DFT results

## K2BaRuO4 (#119)
r2SCAN meta-GGA results
ΔHf: -1.8 eV/atom

## Rb2LiTlI4 (#10)
HSE06 hybrid DFT results
ΔHf: -1.4 eV/atom

## Mg3BiSb (#2)
r²SCAN+rVV10 results
ΔHf: -0.4 eV/atom

## Ca3PtBi2 (#62)
r²SCAN+rVV10 results
ΔHf: -1.0 eV/atom

## SrMo3Te3 (#176)
r²SCAN+rVV10 results
ΔHf: -0.7 eV/atom

## TaW2 (#12)
r2SCAN meta-GGA results
ΔHf: -0.1 eV/atom

## clinobarylite (BaBe2Si2O7)
r2SCAN meta-GGA results
ΔHf: -3.2 eV/atom

## LuTi2O5F (#62)
HSE06 hybrid DFT results
ΔHf: -3.4 eV/atom

## NiAgTe (#129)
DFT-LDA results
remark: doubtful: it includes the strain energy of another functional's geometry
ΔHf: 0.1 eV/atom

## NbRu6Al5 (#71)
SG4 results
remark: doubtful: it includes the strain energy of another functional's geometry
ΔHf: -0.6 eV/atom

## Be4In3AlB4S16 (#81)
r2SCAN meta-GGA results
ΔHf: -0.8 eV/atom

## LaSiF7 (P21/c)
r2SCAN meta-GGA results
ΔHf: -3.9 eV/atom

## Sr2IrPtSi2 (#115)
HSE06 hybrid DFT results
remark: doubtful: it includes the strain energy of another functional's geometry
ΔHf: -0.8 eV/atom

## C6H4BrNO2Pb (#15)
r²SCAN+rVV10 results
ΔHf: -0.4 eV/atom

## ScPt8 (#139)
DFT (PBEsol) results
ΔHf: -0.5 eV/atom

## BiSAt (#11)
DFT-LDA results
ΔHf: -0.4 eV/atom

## Heusler Ni2VSn (Fm-3m)
DFT (PBEsol) results
ΔHf: -0.1 eV/atom

## La3Al4Sn2 (#12)
r2SCAN meta-GGA results
ΔHf: -0.7 eV/atom

## PdAgZnGa (#216)
r2SCAN meta-GGA results
ΔHf: -0.3 eV/atom

## GeSi3 (#166)
r²SCAN+rVV10 results
ΔHf: 0.0 eV/atom

## MoCoP2 (#194)
r2SCAN meta-GGA results
ΔHf: -0.6 eV/atom

## La3MgAg2 (#123)
r2SCAN meta-GGA results
ΔHf: -0.2 eV/atom

## ruthenium sesquisilicide (#60)
vdW-DF3-opt2 results
ΔHf: -0.6 eV/atom

## FrCuO2 (#63)
r2SCAN meta-GGA results
ΔHf: -1.1 eV/atom

## YAl4Sn (#216)
r2SCAN meta-GGA results
ΔHf: -0.2 eV/atom

## SrRh2SiP (I4mm)
r2SCAN meta-GGA results
ΔHf: -1.0 eV/atom

## nickel monoboride (#62)
rev-vdW-DF2 results
remark: doubtful: it includes the strain energy of another functional's geometry
ΔHf: -0.2 eV/atom
expt.: NiB (orthorhombic, Cmcm): formation enthalpy = -46.4 kJ/mol (298 K)

## Sc2SeO6 (#19)
r2SCAN meta-GGA results
ΔHf: -2.4 eV/atom

## Sc5Co4Sb (#123), ferromagnetic
HSE06 hybrid DFT results
remark: doubtful: it includes the strain energy of another functional's geometry
ΔHf: -0.4 eV/atom

## Cs2KGdF6 (#87)
r2SCAN meta-GGA results
ΔHf: -3.5 eV/atom